Simulation summary

1. NaMn2InSe4 (space group I-42m): optB88-vdW cell volume 442.8 Å³, number of formula units Z 2, volume per atom 27.67 Å³
2. Sn2TiNbO6 (space group P4/mmm): MACE-MPA-0 (machine-learned potential) cell volume V (Z = 1) 132.6 Å³
3. BaMo3(OH)S3 (space group P2_1/m, monoclinic): r2SCAN cell volume V 346.9 Å³, number of formula units Z 2, volume per atom 19.27 Å³
4. CdHfN2 (space group P3m1, trigonal): LDA unit cell volume 52.35 Å³, number of atoms in the cell 4
5. ReWCr10 (space group P-1, triclinic): HSE06 conventional cell volume 142.8 Å³, number of formula units Z 1, volume per atom 11.90 Å³
6. CdTaNi2 (space group P4/mmm, tetragonal): PBEsol cell volume (Z = 1) 58.48 Å³
7. Zr2S (space group P6_3/mmc, hexagonal): r2SCAN volume of the conventional unit cell 122.7 Å³, number of formula units Z 2
8. La5ScO9 (space group R3, rhombohedral): PBE cell volume (hexagonal axes) 733.8 Å³, number of atoms in the cell 45
9. Lu2FeCoC2 (space group Pmmm, orthorhombic): r2SCAN unit cell volume 87.18 Å³, number of formula units Z 1, volume per atom 14.53 Å³
10. Ba6Mg2In (space group Fmmm, orthorhombic): PBEsol conventional cell volume 1636 Å³, number of formula units Z 4
11. IrAl3 (space group P4_2/mnm, tetragonal): r2SCAN+D3(BJ) unit cell volume (16 atoms) 270.5 Å³
12. Ag3ZnIn2 (space group P4/mmm, tetragonal): r2SCAN+SOC unit cell volume 112.5 Å³, number of atoms in the cell 6
13. As2O2Te (space group I4/mmm): LDA unit cell volume (Z = 2) 151.6 Å³
14. Ti3S (space group P6_322, hexagonal): r2SCAN unit cell volume (8 atoms) 136.2 Å³
15. Sc4LiAg3 (space group P4/mmm, tetragonal): PBEsol unit-cell volume (Z = 1) 156.4 Å³
16. B1 InP: LDA volume of the unit cell (8 atoms) 160.1 Å³, volume per atom 20.01 Å³